{"formula": "MgZr2N3", "sg": "Immm", "xc": "DFT (r2SCAN)", "width of the clear window above the lowest plasmon [eV]": 0.67, "width of the hyperbolic range of photon energy [eV]": 0.74, "chroma C*": 26, "lightness L*": 52, "redness a*": 26, "yellowness b*": 6}
{"formula": "α-quartz GeO2", "case": "substitutional F on the O site", "xc": "r2SCAN with HSE06 band edges", "zero phonon line (hole capture at charge -1) [eV]": 3.64, "relaxation energy (hole capture at charge -1) [eV]": 2.17, "mean phonon energy (hole capture at charge -1) [meV]": 30, "lower bound on the Huang Rhys factor (hole capture at charge -1)": 72.0, "classical barrier to nonradiative capture (hole capture at charge -1) [eV]": 0.25, "emission peak if radiative (hole capture at charge -1) [eV]": 1.48}
{"formula": "La2TiPd9", "sg": "P4/mmm, No. 123", "xc": "DFT (r2SCAN)", "remark": "metallic, and in good metals electrons carry most of the heat", "bulk over shear modulus": 2.49, "longitudinal sound speed [km/s]": 4.50, "transverse sound speed [km/s]": 2.30, "mean sound speed [km/s]": 2.58, "Debye temperature [K]": 297, "minimum lattice thermal conductivity [W/(m K)]": 0.76}
{"formula": "Ba2Pt6GaAl", "sg": "R-3m", "xc": "DFT (r2SCAN)", "field gradient Vzz (Ba) [×10²¹ V/m²]": -6.64, "field gradient's asymmetry (Ba)": 0.00, "quadrupole coupling size (Ba) [MHz]": 37.9, "highest NQR line (Ba) [MHz]": 19.0, "field gradient Vzz (Ga) [×10²¹ V/m²]": 14.4, "field gradient's asymmetry (Ga)": 0.00}
{"formula": "Zn3In2Se6", "sg": "R3, No. 146", "case": "temp. 300 K", "xc": "r2SCAN+rVV10", "lattice thermal conductivity within one 100 nm grain (a) [W/(m K)]": 2.2, "lattice thermal conductivity within one 100 nm grain (b) [W/(m K)]": 2.2, "lattice thermal conductivity within one 100 nm grain (c) [W/(m K)]": 2.1}
{"formula": "ZnSiO3", "sg": "Ibam, No. 72", "case": "Na interstitial", "xc": "the study of a defect (r2SCAN, against HSE06's band edges, with one trapped carrier's self-interaction removed)", "defect's formation energy in mid-gap, under the growth that favours it [eV]": 0.43, "interstitial's formation energy in mid-gap, from its element [eV]": -1.14}
{"formula": "layered perovskite BaLa2In2O7(001) slab", "case": "terminated by O over 2 In, from the bulk band edges", "xc": "hybrid DFT (HSE06)", "surface ionization energy [eV]": 5.76}
{"formula": "Zr3Cu2Zn", "sg": "Fd-3m, No. 227", "xc": "DFT (r2SCAN)", "plasma energy [eV]": 2.4, "root mean square Fermi speed [×10⁶ m/s]": 0.21, "coupling weighted logarithmic mean phonon energy [meV]": 10, "coupling weighted root mean square phonon energy [meV]": 13, "lambda times mean square phonon energy [meV²]": 170, "phonon energy below which half of lambda lies [meV]": 10}
{"formula": "C18H14F4N2O2", "sg": "P-1", "xc": "r2SCAN+rVV10", "quadrupole coupling size (N) [MHz]": 3.89, "highest NQR line (N) [MHz]": 3.11}
{"formula": "C2H9BKN", "sg": "P2_1/c, No. 14", "case": "C vacancy, 4e site (0.35, 0.19, 0.96), in equilibrium with the decomposition products of the host", "xc": "r2SCAN+rVV10 with HSE06 band edges", "formation energy with Fermi level in mid gap [eV]": 0.45}
{"formula": "CaPt6B2", "sg": "P6/mmm, No. 191", "case": "pressure: 4.5 GPa", "xc": "DFT (r2SCAN)", "volume [Å³/atom]": 15.9}
{"formula": "ScZrSi2As2", "sg": "P4mm, No. 99", "xc": "r2SCAN-L", "calculated band gap [eV]": 0.00}